crystal; space group; method; B0 [GPa]
monoclinic Er4 Ge6 Mg7; C2/m, No. 12; r2SCAN meta-GGA; 68
NbO; Pm-3m; r2SCAN meta-GGA; 260